Computed values

Crystal	Method	Remark	Result
InGaP (In content 6.25%)/InAlP (In content 18.75%) heterojunction, pseudomorphic on In₀.₀₆₂₅Ga₀.₉₃₇₅P(001)	HSE06 with spin–orbit coupling	-	electron barrier from the first layer into the second layer -0.501 eV; hole barrier from the first layer into the second layer 0.413 eV; theoretical band gap Eg of the first layer 2.208 eV; theoretical band gap Eg of the second layer 2.120 eV
ZnTe/Hg₀.₄₃₇₅Cd₀.₁₂₅Mg₀.₄₃₇₅Se heterojunction, pseudomorphic on ZnTe(001)	HSE06 with spin–orbit coupling	-	electron barrier from the first layer into the second layer -1.395 eV; hole barrier from the first layer into the second layer 0.770 eV; theoretical band gap Eg of the first layer 1.989 eV; theoretical band gap Eg of the second layer 1.364 eV
K₀.₅Na₀.₅Ta₀.₂₅Nb₀.₇₅O₃/NaTaO₃ heterojunction, pseudomorphic on KNbO₃(001)	a dielectric-dependent hybrid with spin–orbit coupling	this method failed a lab check: barrier for electrons	electron barrier from the first layer into the second layer 0.779 eV
GaSb/InAlAs (In content 93.75%) heterojunction, pseudomorphic on GaSb(001)	HSE06 with spin–orbit coupling	-	electron barrier from the first layer into the second layer -0.804 eV; hole barrier from the first layer into the second layer 0.573 eV; theoretical band gap Eg of the first layer 0.589 eV; theoretical band gap Eg of the second layer 0.359 eV
MgSe0.25Te0.75/MgSe0.75Te0.25 on MgSe0.5Te0.5(001)	HSE06 with spin–orbit coupling	-	electron barrier from the first layer into the second layer -0.341 eV; hole barrier from the first layer into the second layer 0.359 eV; theoretical band gap Eg of the first layer 2.82 eV; theoretical band gap Eg of the second layer 2.84 eV
InAlAs (In content 31.25%)/InGaP (In content 87.5%) heterojunction, pseudomorphic on InP(001)	HSE06 with spin–orbit coupling	-	electron barrier from the first layer into the second layer -0.476 eV; hole barrier from the first layer into the second layer 0.112 eV; theoretical band gap Eg of the first layer 1.709 eV; theoretical band gap Eg of the second layer 1.345 eV
GaAs/GaAsP (P content 31.25%) heterojunction, pseudomorphic on GaAs(110)	HSE06 with spin–orbit coupling	-	electron barrier from the first layer into the second layer 0.099 eV; hole barrier from the first layer into the second layer 0.101 eV; theoretical band gap Eg of the first layer 1.304 eV; theoretical band gap Eg of the second layer 1.505 eV
ZnSe/GaAsP (P content 18.75%) heterojunction, pseudomorphic on Ge(110)	HSE06 with spin–orbit coupling	this method failed a lab check: barrier for electrons	electron barrier from the first layer into the second layer 0.008 eV